1. InGaCr2O6 (R3): r²SCAN+U and HSE06 (remark: signs depend on the cell's orientation) piezoelectric charge constant (d11) -1.5 pC/N, piezoelectric charge constant (d14) -0.1 pC/N, piezoelectric charge constant (d15) 2.3 pC/N, piezoelectric charge constant (d22) 1.3 pC/N, piezoelectric charge constant (d31) 1.5 pC/N, piezoelectric charge constant (d33) -4.0 pC/N
2. NiP2O7 (P21): r²SCAN+U (remark: signs depend on the cell's orientation) piezoelectric charge constant (d14) 0.8 pC/N, piezoelectric charge constant (d16) 2.0 pC/N, piezoelectric charge constant (d21) -0.8 pC/N, piezoelectric charge constant (d22) -4.1 pC/N, piezoelectric charge constant (d23) 5.7 pC/N, piezoelectric charge constant (d25) -3.6 pC/N
3. half-Heusler SnAuY: r2SCAN meta-GGA (remark: signs depend on the cell's orientation) piezoelectric charge constant (d14) 7.9 pC/N
4. Ca2GeSiN4 (I-4): r2SCAN meta-GGA (remark: signs depend on the cell's orientation) piezoelectric charge constant (d14) 5.2 pC/N, piezoelectric charge constant (d15) 0.9 pC/N, piezoelectric charge constant (d31) 0.5 pC/N, piezoelectric charge constant (d36) 87.3 pC/N
5. NiScAs (F-43m): r2SCAN meta-GGA (remark: signs depend on the cell's orientation) piezoelectric charge constant (d14) 5.0 pC/N
6. lithium tartrate (C4H4Li2O6) (Cc): r²SCAN+rVV10 and r²SCAN (remark: signs depend on the cell's orientation) piezoelectric charge constant (d31) 0.0 pC/N, piezoelectric charge constant (d32) -0.8 pC/N, piezoelectric charge constant (d33) 2.0 pC/N, piezoelectric charge constant (d35) -9.4 pC/N
7. SrZnAsO5H (P212121): r2SCAN meta-GGA (remark: signs depend on the cell's orientation) piezoelectric charge constant (d14) -7.7 pC/N, piezoelectric charge constant (d25) -2.4 pC/N, piezoelectric charge constant (d36) -4.0 pC/N
8. TaSb3O8 (Pc): r2SCAN meta-GGA (remark: signs depend on the cell's orientation) piezoelectric charge constant (d11) -0.7 pC/N, piezoelectric charge constant (d12) -0.4 pC/N, piezoelectric charge constant (d13) -0.2 pC/N, piezoelectric charge constant (d15) 11.3 pC/N, piezoelectric charge constant (d24) -10.0 pC/N, piezoelectric charge constant (d26) 2.8 pC/N
9. SrGe6N8 (Imm2): r2SCAN meta-GGA (remark: signs depend on the cell's orientation) piezoelectric charge constant (d15) -17.9 pC/N, piezoelectric charge constant (d24) 1.1 pC/N, piezoelectric charge constant (d31) -5.6 pC/N, piezoelectric charge constant (d32) 2.7 pC/N, piezoelectric charge constant (d33) -4.7 pC/N
10. InGaCrF6 (C2): r²SCAN+U and HSE06 (remark: signs depend on the cell's orientation) piezoelectric charge constant (d34) 11.5 pC/N, piezoelectric charge constant (d36) 11.5 pC/N
11. Y5La11O24 (C2): r2SCAN meta-GGA (remark: signs depend on the cell's orientation) piezoelectric charge constant (d14) 0.3 pC/N, piezoelectric charge constant (d16) 0.2 pC/N, piezoelectric charge constant (d21) 0.0 pC/N, piezoelectric charge constant (d22) 0.4 pC/N, piezoelectric charge constant (d23) 0.2 pC/N, piezoelectric charge constant (d25) 0.3 pC/N
12. Be2ZnSe3 (Cc): r2SCAN meta-GGA (remark: signs depend on the cell's orientation) piezoelectric charge constant (d31) -0.7 pC/N, piezoelectric charge constant (d32) -0.9 pC/N, piezoelectric charge constant (d33) 1.6 pC/N, piezoelectric charge constant (d35) -0.2 pC/N
13. BaZnSnF6 (P3): r2SCAN meta-GGA (remark: signs depend on the cell's orientation) piezoelectric charge constant (d11) 27.5 pC/N, piezoelectric charge constant (d14) 11.2 pC/N, piezoelectric charge constant (d15) -19.8 pC/N, piezoelectric charge constant (d22) 8.6 pC/N, piezoelectric charge constant (d31) 1.1 pC/N, piezoelectric charge constant (d33) -14.3 pC/N
14. Al3YSrO7 (Cmm2): r2SCAN meta-GGA (remark: signs depend on the cell's orientation) piezoelectric charge constant (d15) -8.7 pC/N, piezoelectric charge constant (d24) 20.1 pC/N, piezoelectric charge constant (d31) -0.1 pC/N, piezoelectric charge constant (d32) 0.9 pC/N, piezoelectric charge constant (d33) 1.4 pC/N
15. SnBe2SiAs4 (I-4): r2SCAN meta-GGA (remark: signs depend on the cell's orientation) piezoelectric charge constant (d14) -1.7 pC/N, piezoelectric charge constant (d15) -0.3 pC/N, piezoelectric charge constant (d31) -0.4 pC/N, piezoelectric charge constant (d36) -1.5 pC/N
16. Mg3Co2O7 (Cmc21): r²SCAN+U and HSE06 (remark: signs depend on the cell's orientation) piezoelectric charge constant (d15) 1.7 pC/N, piezoelectric charge constant (d24) 0.8 pC/N, piezoelectric charge constant (d31) -1.6 pC/N, piezoelectric charge constant (d32) -0.8 pC/N, piezoelectric charge constant (d33) 2.5 pC/N